Crystal  Space group  Theory  Result
Pt4SiP  R-3m  HSE06 hybrid DFT  conventional cell volume (hexagonal axes, Z = 3) 276.2 Å³; volume per atom 15.35 Å³
Na2CdSnSe2S2  C2  r2SCAN+rVV10  unit-cell volume 389.4 Å³; number of formula units Z 2